Calculated properties

Task: estimate the r2SCAN+rVV10 result for B₃CoTi (Cmcm, orthorhombic).
Answer: average DOS within approximately ±0.4 eV of the Fermi level 0.244 states/eV per atom

Task: estimate the r2SCAN result for NbNi (Pmma, orthorhombic).
Answer: average DOS within approximately ±0.4 eV of the Fermi level 0.947 states/eV per atom